Simulation summary

At the DFT-LDA level, trigonal Be2CaAs2 (space group #164) shows a unit cell volume of 83.98 Å³ and a number of formula units Z of 1.
At the MACE-MPA-0+D3(BJ) (machine-learned potential) level, tetragonal MnMg7O8 (space group #123) shows a unit cell volume (16 atoms) of 154.5 Å³.